When Sc2PtAg in P4/mmm is calculated with TM, the cell volume (Z = 1) is 74.06 Å³.